[HISS] ordered Zn0.25Cd0.75S0.5Se0.5 in R3m: calculated band-gap energy = 0.78 eV
[r2SCAN shifted to the HSE06 gap] F3Li in R-3m: no(589 nm) = 1.33, refractive index n in the crystallographic c direction at λ = 589 nm = 2.91
[r2SCAN] Rh4ScTi3 in P4/mmm: 3d-projected local density of states at the Fermi level per eV per scandium atom = 0.59, 3d-projected local density of states at the Fermi level per eV per titanium atom = 1.42, 4d-projected local density of states at the Fermi level per eV per rhodium atom = 0.58
[HSE06] Al-N glass (50 at.% N, balance Al), B interstitial defect (B_i), mean over sites (remark: this method failed its lab check in oxides; a learned potential made the glass): Hubbard correlation energy U_eff of the center with charge +2 = -0.53 eV
[r2SCAN+rVV10] Pb2HgO2IBr in Cm: energy separation between the two highest valence bands = 0.20 eV
[r2SCAN+U+rVV10] Br3RbV in P63cm: ab-plane hole mass = 16 m_e, effective mass of holes in the c direction = 4.6 m_e
[PBEsol] B2Nb3 in P4/mbm, Ti-for-Nb substitution (Ti_Nb) (6-fold site), 1 in 18: substitution energy = 0.14 eV
[HSE06] zinc-blende GaSb, H interstitial defect complexed with a Te-for-Sb substitution (H_i–Te_Sb) (remark: the host may rearrange around Te_Sb–H_i(0)): defect magnetic moment μ in the q = 0 state = 0 Bohr magnetons